Computed values

Compound; Symmetry; Functional; Result
Zr4N3H; Pm-3m; r²SCAN; "logarithmic mean energy of the phonons that couple in r2SCAN 27.8 meV; London penetration depth without defects 59 nm; coherence length without defects in r2SCAN 31 nm; spread of the superconducting gap over the Fermi surface in r2SCAN 29 %; product of λ and the phonons' mean square energy in r2SCAN 1212 meV²"
calcium zirconium arsenide CaZrAs2; R-3m; r²SCAN; "logarithmic mean energy of the phonons that couple in r2SCAN 18.2 meV; product of λ and the phonons' mean square energy in r2SCAN 70 meV²"